We ran r²SCAN on trigonal TiVGeN in No. 164 and found that its nearest-neighbour V–N distance is 2.02 Å, its nearest-neighbour Ti–N distance is 2.09 Å and its nearest-neighbour V–Ge distance is 2.64 Å.

When Cu2SiSeS2 in Imm2 is calculated with r²SCAN, the Vzz(Se) is -27.7 ×10²¹ V/m², the asymmetry parameter of the electric field gradient at Se is 0.63, the Vzz(S) is 10.1 ×10²¹ V/m², the asymmetry parameter of the electric field gradient at S is 0.10, the magnitude of the S quadrupole coupling constant is 17.0 MHz and the highest-frequency S NQR line is 8.49 MHz.